First-principles data

Task: estimate the HSE06+D3 result for HfSe2 [R-3m] (-1.5% biaxial strain in the (0001) plane) (remark: doubtful: two programs disagree under rev-vdW-DF2).
Answer: calculated band gap 0.83 eV
In experiments on unstrained HfSe2 (P-3m1), the band gap is 1.13 eV.